DFT results

PtSeTe (P-3m1), uniaxially strained by -0.75% along [1-100] by r2SCAN+D3(BJ) => density of states within about 0.2 eV of the Fermi energy 0.353 states/eV per atom, strain-induced change in total energy 0.457 meV atom⁻¹, axial stress under uniaxial loading (tensile positive) -0.929 GPa
LaInSn2Br8 (lanthanum indium tin bromide) (P2/m) by r²SCAN => r2SCAN band gap before spin-orbit correction 2.02 eV
Y3PTe2 (C2/m) by r2SCAN+rVV10 => second-order elastic constant C46 22.1 GPa
CrZrSbO6 (P42nm) by r2SCAN + spin-orbit coupling => orbital moment per Cr atom (M ∥ c) -0.027 Bohr magnetons, Cr orbital moment for magnetization along the a axis -0.029 Bohr magnetons
Mg2TaVO6 (magnesium tantalum vanadium oxide) (R3) by HSE => maximum magnitude of the atomic-sphere moment μ(V) 1.53 Bohr magnetons
CTe2 (Pbcn), external pressure of 1 GPa by evGW0@r2SCAN => computed band gap 1.52 eV
YSc3In2N6 (Amm2), -3.6% biaxial strain in the (001) plane, other dimensions held by HSE => computed band gap 1.63 eV
intermetallic MnRhIr2 (I4/mmm) by r2SCAN + spin-orbit coupling => magnetocrystalline anisotropy K -8.87 MJ/m³, E_MCA -3.1 meV per magnetic atom
SiSn (P3m1), -1.2% biaxial strain in the (10-10) plane by GFN1-xTB (tight binding) => strain-induced change in total energy 2.020 meV atom⁻¹, average in-plane normal stress (+ tensile, − compressive) -1.002 GPa
Co4MnO8 (cobalt manganese oxide) (P21/c) by HSE => cell volume per atom 8.5 Å³ per atom
intermetallic Sc4IrPd3 (P4/mmm) by r²SCAN => mean Bader basin volume V_Bader of Sc 10.5 Å^3, mean Bader basin volume V_Bader of Ir 25.4 Å^3, mean Bader basin volume V_Bader of Pd 24.3 Å^3
La5O2NS4 (C2/m), F substitutional on O (FO), Wyckoff position 4i (0.5, 0, 0.09) by r2SCAN with HSE06 band edges (remark: further charges may be stable) => (0/1+) defect level below the bottom of the conduction band 0.04 eV